| Compound | Theory | Remark | Constant-volume specific heat (harmonic approximation, 100 K) [J/(g K)] | Constant-volume specific heat (harmonic approximation, 150 K) [J/(g K)] | Constant-volume specific heat (harmonic approximation, 200 K) [J/(g K)] | Constant-volume specific heat (harmonic approximation, 250 K) [J/(g K)] | Constant-volume specific heat (harmonic approximation, 300 K) [J/(g K)] | Constant-volume specific heat (harmonic approximation, 400 K) [J/(g K)] |
|---|---|---|---|---|---|---|---|---|
| non-crystalline La0.53Zr0.4Te0.07O1.73 | r2SCAN+rVV10 | a learned potential made the glass | 0.176 | 0.255 | 0.311 | 0.350 | 0.377 | 0.410 |